A Si–N defect pair ($\mathrm{Si_{C}}$–$\mathrm{N_{i}}$) in 4H-silicon carbide was studied in HSE06 (remark: Si_C–N_i can rearrange into a lower defect), where its E(+/-) - E$_{VBM}$ equals 2.30 eV and its E$_{CBM}$ - E(+/-) equals 0.84 eV.
defect chalcopyrite HgGa2Te4 (I-4) was studied in r²SCAN+rVV10 and r²SCAN (remark: signs depend on the cell's orientation), where its piezoelectric charge coefficient d14 equals 6.0 pC/N, its piezoelectric charge coefficient d15 equals -1.3 pC/N, its piezoelectric charge coefficient d31 equals 0.7 pC/N and its piezoelectric charge coefficient d36 equals 6.2 pC/N.
Within TASK, Y3Ni2Cu (P4/mmm) is found to have a calculated energy band gap of 0.00 eV.
orthorhombic SbOF$_3$ (Cmcm) was studied in r²SCAN+rVV10, where its m$_e$* equals 0.54 m0.
Within r²SCAN+rVV10 shifted to the HSE06 gap, triclinic C$_{14}$H$_{12}$ClNO$_3$ (P$\bar{1}$) is found to have a n$_∞$ of 1.83, an electronic part of the relative permittivity (ε$_{el}$) of 3.35, a n at 589 nm of 1.90, a birefringence Δn at long wavelengths of 0.462, a double refraction for 589 nm light of 0.565 and an Abbe number V$_d$ of 14.
tetragonal Hf$_3$GeO$_8$ (I$\bar{4}$2m) was studied in r2SCAN (remark: signs depend on the cell's orientation), where its r$_{41}$^ion equals -0.99 pm/V and its r$_{63}$^ion equals -0.60 pm/V.
Within r²SCAN+rVV10, the (021) surface of Rb3GdBr6 (C2) (remark: perhaps lowered by a distortion) is found to have a surface energy σ of 0.18 J/m^2.
Within r²SCAN + SOC, triclinic C$_{10}$H$_{12}$BrNO$_4$ (P$\bar{1}$) is found to have a SOC-induced valence-band spin splitting of 0.00 meV, a valence-band spin-splitting constant of 0.00 eV Å, a spin-splitting energy ΔE (CB) of 0.00 meV and a spin-splitting strength α in the conduction band of 0.00 eV Å.
orthorhombic Mg$_3$ZrPt$_2$ intermetallic (Pmc2$_1$) was studied in r2SCAN, where its compression modulus equals 99 GPa.
Within TASK, ZnHg4SSe4 (Imm2) (on the lattice of ZnCd4SSe4) is found to have a calculated energy band gap of 0.21 eV.
Within r2SCAN, Y2Pd3Sn5 (Cmc21) is found to have a DOS at the Fermi level (SOC included) of 0.41 per eV per atom.
tetragonal Li$_2$EuGeSe$_4$ (I$\bar{4}$2m) was studied in r2SCAN, where its zz component of the Li electric-field-gradient tensor in its principal axis system equals 0.178 ×10²¹ V/m², its EFG asymmetry parameter η at the Li site equals 0.00, its magnitude of C$_Q$(Li) equals 0.172 MHz, its highest ν$_{NQR}$(Li) equals 0.086 MHz, its zz component of the Eu electric-field-gradient tensor in its principal axis system equals -1.93 ×10²¹ V/m² and its EFG asymmetry parameter η at the Eu site equals 0.00.
Within r2SCAN, monoclinic silver rhodium selenide (AgRhSe$_4$) (P2/m) is found to have a silver 4d density of states at the Fermi energy per eV per silver atom of 0.087, a rhodium 4d density of states at the Fermi energy per eV per rhodium atom of 0.12 and a selenium 4p density of states at the Fermi energy per eV per selenium atom of 0.16.
Within HSE06, monoclinic MgSnAsP (Cc) is found to have a calculated min. direct gap of 1.64 eV.
tetragonal lanthanum iron boride (LaFeB) (P4/nmm) was studied in r²SCAN+rVV10, where its volume-specific absorption cross-section σ$_{abs}$/V of a small sphere in H₂O (400–700 nm) equals 17 μm²/μm³ and its volume-specific absorption cross-section σ$_{abs}$/V of a small sphere in H₂O (700–1350 nm) equals 5.6 μm²/μm³.
Within HISS, tetragonal CoRh$_6$Ni intermetallic (I4/mmm) (in the unit cell of CoRh$_6$Pt) (remark: doubtful) is found to have a net magnetic moment μ of 0.21 μ_B/atom.
Within r2SCAN, CeAg2S3 (Cmmm) is found to have a volume per atom of 23.0 Å³/atom.
Within r²SCAN+rVV10, trigonal CsRbTeSe (P3m1) is found to have a mean onsite force constant of the cesium atoms of 25 N/m, a mean onsite force constant of the rubidium atoms of 31 N/m, a mean onsite force constant of the tellurium atoms of 68 N/m and a mean onsite force constant of the selenium atoms of 66 N/m.
monoclinic C$_{18}$H$_{16}$ (P2$_1$/c) was studied in r²SCAN+rVV10, where its mean Bader basin volume V$_{Bader}$ of C equals 11.4 Å^3 and its mean Bader basin volume V$_{Bader}$ of H equals 6.5 Å^3.
Within r²SCAN with HSE06 band edges, a substitutional Mn impurity at the Sr site in δ′-strontium metasilicate (4e site at (0.26, 0.59, 0.34), most favorable growth conditions for the defect) (remark: further charges may be stable) is found to have a charge-state -1 formation energy (E$_F$ at the VB maximum) of 7.02 eV, a charge-state -2 formation energy (E$_F$ at the VB maximum) of 12.08 eV and a charge-state -3 formation energy (E$_F$ at the VB maximum) of 18.82 eV.
A randomly mixed alloy of V$_{1.5}$Fe$_{1.5}$Se$_4$ (C2/m) was studied in r2SCAN, where its mean absolute spin magnetic moment within V atomic spheres equals 1.71 Bohr magnetons, its mean absolute spin magnetic moment within Fe atomic spheres equals 3.38 Bohr magnetons and its mean absolute spin magnetic moment within Se atomic spheres equals 0.08 Bohr magnetons.
TlUSe2Cl (P21/m) was studied in r²SCAN+rVV10, where its zz component of the Tl electric-field-gradient tensor in its principal axis system equals -3.77 ×10²¹ V/m², its EFG asymmetry parameter η at the Tl site equals 0.65, its zz component of the Cl electric-field-gradient tensor in its principal axis system equals 3.50 ×10²¹ V/m², its EFG asymmetry parameter η at the Cl site equals 0.14, its magnitude of C$_Q$(Cl) equals 6.91 MHz and its highest ν$_{NQR}$(Cl) equals 3.47 MHz.
Within r²SCAN + SOC, electrons in In7AlAs8 (F-43m) (remark: The undoped crystal's own electrons and holes change the coefficient by 10 μV/K or more up to 10¹⁸ per cm³ at 900 K, and the second set's often at heavier doping and lower temperature too. Those values hang on the gap, and on giving electrons and holes the same relaxation time. r2SCAN usually makes a gap too narrow. HSE06 gives these bands a gap of 0.63 eV) is found to have a S at carrier concentration 1e+18 cm⁻³ and T = 600 K of -174 μV/K and a S at carrier concentration 1e+19 cm⁻³ and T = 600 K of -71 μV/K.
Within r2SCAN, MgZn3O4 (I4/mmm) is found to have a ΔH$_f$ of -1.93 eV/atom.
Within TASK, Cd2LaAuTe4 (P2/m) is found to have a calculated energy band gap of 0.00 eV.
Within r²SCAN+U, Ca3WO6 (R3) is found to have a shear modulus of 58 GPa and an elastic modulus (E) of 151 GPa.
Within r²SCAN+U, a (10$\bar{1}$1)-oriented hexagonal CaCoOS surface (P6$_3$mc) (remark: may be polar) is found to have a surface energy σ of 1.08 J/m^2.
Within r2SCAN, Sr2MnPt4Sb3 (P-4m2) is found to have a Mn-site μ$_{spin}$ magnitude (incl. SOC) of 4.14 Bohr magnetons.
cubic titanium indium boride (Ti$_3$InB) (Pm$\bar{3}$m) was studied in r2SCAN, where its volume-specific absorption cross-section σ$_{abs}$/V of a small sphere in H₂O (400–700 nm) equals 11 μm²/μm³ and its volume-specific absorption cross-section σ$_{abs}$/V of a small sphere in H₂O (700–1350 nm) equals 3.1 μm²/μm³.
tetragonal tantalum titanium aluminum boride (TaTi$_2$AlB) (P4/mmm) was studied in HSEsol, where its lowest optical-branch frequency at the BZ center (negative for an imaginary mode) equals 151.6 cm⁻¹.
Within r2SCAN, orthorhombic barium zinc germanide (Ba$_2$Zn$_3$Ge) (Fmmm) is found to have a zz component of the Ge electric-field-gradient tensor in its principal axis system of -2.18 ×10²¹ V/m², an EFG asymmetry parameter η at the Ge site of 0.45, a magnitude of C$_Q$(Ge) of 10.3 MHz and a highest ν$_{NQR}$(Ge) of 1.70 MHz.
SrCaSn2As2 (P4mm) was studied in r²SCAN+rVV10, where its unscreened free-electron (Drude) plasma energy equals 4.18 eV, its minimum unscreened plasma energy over polarizations equals 1.96 eV, its lowest volume plasmon energy E$_p$ equals 13.68 eV, its percentage of solar radiation absorbed by an opaque slab equals 54 %, its luminous transmittance of a 10 nm thick film equals 41 % and its spectral width of the indefinite-permittivity range equals 0.39 eV.